First-principles data

compound, symmetry, system, functional, remark, result
ZnLaPt2Al2, No. 164, -, SevenNet-l3i5 (machine-learned potential), -, lowest optical phonon at the zone centre (negative if imaginary) 61.80 cm⁻¹
NaPt2Se3, R-3m, -, HSE06, -, lowest optical phonon at the zone centre (negative if imaginary) 59.94 cm⁻¹
AlAsSnSe, No. 156, -, MACE-MPA-0+D3(BJ) (machine-learned potential), -, lowest optical phonon at the zone centre (negative if imaginary) 46.16 cm⁻¹
ZnZrRuRh, No. 216, -, PBEsol, -, lowest optical phonon at the zone centre (negative if imaginary) 168.3 cm⁻¹; electron-phonon coupling constant λ 0.361; electrons' mean free path at 300 K 6.377 nm
Na2MgTiTe4, No. 10, -, r2SCAN, -, lowest optical phonon at the zone centre (negative if imaginary) -112.5 cm⁻¹
Zn6S3SeTe2, No. 156, -, PBEsol, -, lowest optical phonon at the zone centre (negative if imaginary) 30.36 cm⁻¹; mean lattice thermal conductivity at 300 K 7.427 W/(m K); lattice thermal conductivity across the c axis at 300 K 8.442 W/(m K); mean lattice thermal conductivity at 300 K with a single isotope of each element 7.655 W/(m K)
Hf2RuPdP2, No. 115, -, PET-OMat-S (machine-learned potential), -, lowest optical phonon at the zone centre (negative if imaginary) 95.39 cm⁻¹
Cu3N, No. 221, -, r2SCAN, -, lowest optical phonon at the zone centre (negative if imaginary) 93.03 cm⁻¹
Ba2LiAuAs2, No. 187, +2% equibiaxial strain in (10-10), PET-OMat-S (machine-learned potential), -, lowest optical phonon at the zone centre (negative if imaginary) 55.48 cm⁻¹
AgHg2AlSe4, No. 121, -, PBEsol, -, lowest optical phonon at the zone centre (negative if imaginary) 22.13 cm⁻¹
PbSe2, No. 136, -, LDA, -, lowest optical phonon at the zone centre (negative if imaginary) -76.99 cm⁻¹
AlSb, No. 136, -, PBEsol, -, lowest optical phonon at the zone centre (negative if imaginary) 11.62 cm⁻¹
La2PdCu, No. 225, -, MACE-MPA-0 (machine-learned potential), -, lowest optical phonon at the zone centre (negative if imaginary) 31.13 cm⁻¹
Co3AgAl4, Im-3m, -, EAM (force field), -, lowest optical phonon at the zone centre (negative if imaginary) -100.2 cm⁻¹
TiPd3Si8, No. 221, fixed NiPd3Si8 cell, PBEsol, -, lowest optical phonon at the zone centre (negative if imaginary) -125.2 cm⁻¹
ordered Si0.5Ge0.5, No. 44, -1.6% equibiaxial strain in (001), r2SCAN, -, lowest optical phonon at the zone centre (negative if imaginary) 106.2 cm⁻¹
MgCd2WO6, R3, -, PBEsol, -, lowest optical phonon at the zone centre (negative if imaginary) 39.38 cm⁻¹; mean electronic relative permittivity 5.525; long-wavelength refractive index (mean over directions) 2.350; birefringence (extraordinary less ordinary index) -0.040
HgHfPd, No. 129, -, PBEsol, -, lowest optical phonon at the zone centre (negative if imaginary) 56.01 cm⁻¹
ordered GaP0.5As0.25Sb0.25, No. 156, fixed Al4P2AsSb cell, PBEsol, -, lowest optical phonon at the zone centre (negative if imaginary) 41.16 cm⁻¹
NaFeS3, R-3, -2% biaxial strain in the (0001) plane, PET-MAD-S 1.6 (machine-learned potential), doubtful: it relaxed to a cell whose proportions differ from the given one's by over 8%, lowest optical phonon at the zone centre (negative if imaginary) 44.92 cm⁻¹
Ba4CaSe5, I4/mmm, on the lattice of Ba4CaTe5, r2SCAN, -, lowest optical phonon at the zone centre (negative if imaginary) -76.39 cm⁻¹; mean electronic relative permittivity 4.500; long-wavelength refractive index (mean over directions) 2.121; birefringence (extraordinary less ordinary index) -0.004
Ag7Sn, Fm-3m, +0.5% biaxial strain in the (111) plane, r2SCAN, -, lowest optical phonon at the zone centre (negative if imaginary) 61.63 cm⁻¹
Au2AgSn2, No. 156, -, PBEsol, -, lowest optical phonon at the zone centre (negative if imaginary) 37.51 cm⁻¹
GaAl2P2Sb, No. 44, -, r2SCAN, -, lowest optical phonon at the zone centre (negative if imaginary) 77.60 cm⁻¹; mean lattice thermal conductivity at 300 K 28.06 W/(m K); mean lattice thermal conductivity at 300 K with a single isotope of each element 28.60 W/(m K)